rock-salt AgI
functional: DFT-PBEsol
cell volume (Z = 4): 214.1 Å³

Ir2CaC2 [Fddd]
functional: DFT-HSE06
cell volume (Z = 8): 553.1 Å³

AuCs3Br2 [I4/mmm]
functional: rev-vdW-DF2
cell volume (Z = 2): 584.4 Å³

MgAgSn2 [P4/mmm]
functional: PET-OMAD-S (machine-learned potential)
cell volume (4 atoms): 87.26 Å³

FeGe2 [I4/mcm]
functional: DFT (LDA)
cell volume: 160.0 Å³
number of atoms in the cell: 12
volume per atom: 13.33 Å³

Bi2Sn2Sr [P21/m]
functional: r2SCAN+rVV10
cell volume (Z = 2): 314.8 Å³

V2Li3O5 [P-1]
functional: r2SCAN+U
cell volume (Z = 2): 174.4 Å³

Ga2TlAg3Te6 [I-4]
functional: HSEsol
cell volume (48 atoms): 1488 Å³

TaZr3Se8 [P2/m]
functional: PBE+D3(BJ)
cell volume (Z = 1): 278.6 Å³

CN6O [Pnma]
functional: r2SCAN+D3(BJ)
cell volume (32 atoms): 420.7 Å³

Tm2ZnGa3 [P3m1]
functional: DFT-r2SCAN
cell volume: 114.8 Å³
number of formula units Z: 1
volume per atom: 19.14 Å³

AuCs2H5 [I4mm]
functional: DFT-r2SCAN
cell volume: 371.4 Å³
number of formula units Z: 2
volume per atom: 23.21 Å³

Ga3InSbAs3 [P3m1]
functional: PET-OMat-S (machine-learned potential)
cell volume: 214.7 Å³
number of formula units Z: 1

D03 TbMg3
functional: DFT-PBEsol
cell volume: 384.0 Å³
number of atoms in the cell: 16

CrCu3 [Pm-3m]
functional: DFT-PBEsol
remark: not the ground state
cell volume: 49.00 Å³
number of atoms in the cell: 4

KZn(SO4)F [P63]
functional: DFT-r2SCAN
cell volume: 242.9 Å³
number of formula units Z: 2

VTiNa4F10 [C2/m]
functional: MACE-MPA-0 (machine-learned potential)
cell volume: 470.4 Å³
number of formula units Z: 2
volume per atom: 14.70 Å³

InScSrO4 [Cmc21]
functional: SevenNet-l3i5 (machine-learned potential)
cell volume: 376.5 Å³
number of atoms in the cell: 28

Nb2CN [Imm2]
functional: PET-OMat-S (machine-learned potential)
cell volume: 91.46 Å³
number of formula units Z: 2

V2Ba3O8 [R-3m]
functional: revPBE
cell volume (hexagonal axes): 658.3 Å³
number of formula units Z: 3
volume per atom: 16.88 Å³

AlSc2Y2N5 [R-3m]
functional: MACE-MPA-0+D3(BJ) (machine-learned potential)
cell volume (hexagonal axes, Z = 3): 356.0 Å³

anti-NiAs-type NbN
functional: DFT-PBEsol
cell volume: 42.45 Å³
number of atoms in the cell: 4

MnGaSe2Br [P2/m]
functional: MS2
remark: not the ground state
cell volume: 123.9 Å³
number of atoms in the cell: 5

Sr4O3F2 [C2/m]
functional: DFT-PBEsol
cell volume (18 atoms): 334.2 Å³